First-principles data

compound; symmetry; functional; r2SCAN resistivity of a square wire of width 8 nm at 300 K [micro-ohm cm]
ZrHfC; F-43m, #216; r2SCAN meta-GGA; 44.8
InPt5P; P4/mmm, #123; r2SCAN meta-GGA; 35.1
Y3SiSe2; Immm, #71; r2SCAN meta-GGA; 31.6